formula; space group; method; result
Zn2GeSiAs4; I-4; HSE06; "unit-cell volume 355.2 Å³; number of formula units Z 2; volume per atom 22.20 Å³"
Ba3NiTa2O9; P-3m1; PBE+D3; unit-cell volume (Z = 1) 203.4 Å³
Cu4Ag4Ge; I4/mmm; HSE06; "unit-cell volume (18 atoms) 273.3 Å³; volume per atom 15.18 Å³"
HfSn2S4Se2; Cm; PBE+D3(BJ); "unit-cell volume 417.7 Å³; number of atoms in the cell 18"
La2TeI2; R-3m; rev-vdW-DF2; unit-cell volume (hexagonal axes, Z = 3) 573.0 Å³
MgSc2Pd3; P4/mmm; HSE06; "unit-cell volume 104.3 Å³; number of atoms in the cell 6"
Cu4Cd3SnBi4; P-43m; PBEsol; "unit-cell volume 269.5 Å³; number of formula units Z 1"
Cs2ZnGe3Se8; P212121; r²SCAN; "unit-cell volume 1778 Å³; number of formula units Z 4; volume per atom 31.75 Å³"